According to r2SCAN meta-GGA, Ba2CO4 (Pnma) has a ρ of 5.88 g/cc, an energy relative to competing phases of 43 meV/atom and an E_coh per atom of 5.77 eV atom⁻¹.
At the r2SCAN+U level, Ba2Mn2F11 (P32) shows a ρ of 4.47 g/cc and an energy relative to competing phases of 67 meV/atom.
At the r2SCAN+rVV10 level, amorphous 83.5Ta2O5–16.5HfO2 (mol%) (remark: a learned potential made the glass) shows a mass density of 7.70 g/cc.
At the r2SCAN meta-GGA level, Mg2Ga2O5 (C2/m) shows a ρ of 4.96 g/cc, an energy relative to competing phases of 13 meV/atom and an E_coh per atom of 5.10 eV atom⁻¹.
According to r2SCAN+rVV10, Dy6Co2Sn (Immm) has a ρ of 9.12 g/cc, an energy relative to competing phases of 33 meV/atom and a Fermi-level density of states of 0.64 per eV per atom.
At the r2SCAN+U level, ErCuO2 (P2/c) shows a ρ of 7.78 g/cc and an energy relative to competing phases of 34 meV/atom.
According to r2SCAN meta-GGA, Pt7Au (Fm-3m) has a ρ of 20.86 g/cc, an energy relative to competing phases of 33 meV/atom, an E_coh per atom of 5.34 eV atom⁻¹ and a Fermi-level density of states of 1.45 per eV per atom.
At the r2SCAN+rVV10 level, amorphous 60ZnO–20GeO2–20WO3 (mol%) (remark: a learned potential made the glass) shows a mass density of 5.72 g/cc.
According to r2SCAN+rVV10, amorphous 68.5SnO2–12.4Ga2O3–19.1ZnO (mol%) (remark: a learned potential made the glass) has a mass density of 6.273 g/cc, a Young's modulus E of 125.538 GPa, a mean cation coordination number of 5.417, an average bond length of 2.032 Å and an energy of formation of -1.776 eV atom⁻¹.
According to r2SCAN+rVV10, a-Ge34Te35Se31 (remark: a learned potential made the glass) has a mass density of 4.91 g/cc.
At the r2SCAN meta-GGA level, NaSb2Si2O6N (R32) shows a ρ of 3.96 g/cc, an energy relative to competing phases of 142 meV/atom and an E_coh per atom of 5.04 eV atom⁻¹.
At the r2SCAN meta-GGA level, Co2Pt (Immm) shows a ρ of 13.84 g/cc, an energy relative to competing phases of 72 meV/atom, an E_coh per atom of 5.10 eV atom⁻¹ and a Fermi-level density of states of 0.98 per eV per atom.
At the r2SCAN meta-GGA level, LiCa2NiN2 (P42/mnm) shows a ρ of 3.18 g/cc, an energy relative to competing phases of 18 meV/atom and an E_coh per atom of 4.09 eV atom⁻¹.
At the r2SCAN+rVV10 level, Ba3InP (C2/m) shows a ρ of 4.49 g/cc.
According to r2SCAN+rVV10, amorphous Pb36La14Te50 oxide (remark: a learned potential made the glass) has a mass density of 6.58 g/cc.
According to r2SCAN meta-GGA, NiAl3Si2O10 (Pnn2) has a ρ of 3.42 g/cc, an energy relative to competing phases of 13 meV/atom and an E_coh per atom of 6.17 eV atom⁻¹.
At the r2SCAN+rVV10 level, Ag2TaNbTe5 (P-1) shows a ρ of 8.08 g/cc, an energy relative to competing phases of 41 meV/atom, an E_coh per atom of 4.09 eV atom⁻¹ and a Fermi-level density of states of 0.27 per eV per atom.
According to r2SCAN meta-GGA, TlMo(PO4)3 (R-3) has a ρ of 3.97 g/cc, an energy relative to competing phases of 15 meV/atom and an E_coh per atom of 5.08 eV atom⁻¹.
At the r2SCAN+rVV10 level, Ta2Se5 (C2/m) shows a ρ of 7.81 g/cc, an energy relative to competing phases of 45 meV/atom, an E_coh per atom of 5.10 eV atom⁻¹ and a Fermi-level density of states of 0.17 per eV per atom.
At the r2SCAN meta-GGA level, Mg3Mn2N4 (C2/m) shows a ρ of 4.15 g/cc, an energy relative to competing phases of 24 meV/atom and an E_coh per atom of 4.22 eV atom⁻¹.
At the r2SCAN+rVV10 level, As2SeS2 (C2/m) shows a ρ of 4.26 g/cc, an energy relative to competing phases of 47 meV/atom and an E_coh per atom of 3.12 eV atom⁻¹.
According to r2SCAN+rVV10, amorphous 82.8SiO2–7.5K2O–9.7MgO (mol%) (remark: a learned potential made the glass; the cells have voids) has a mass density of 2.36 g/cc.
In experiments on CrN (B1, Fm-3m), the density is 6.1 g/cm³ (X-ray density). In experiments on CrN (rock-salt, Fm-3m), the cohesive energy is 5.15 eV per atom. According to r2SCAN meta-GGA, rock-salt CrN (Fm-3m) (no spin) has a ρ of 6.71 g/cc, an E_coh per atom of 4.35 eV atom⁻¹ and a Fermi-level density of states of 1.749 per eV per atom.
According to r2SCAN meta-GGA, Cu2Cd5 (Ibam) has a ρ of 8.84 g/cc, an energy relative to competing phases of 62 meV/atom, an E_coh per atom of 1.82 eV atom⁻¹ and a Fermi-level density of states of 0.28 per eV per atom.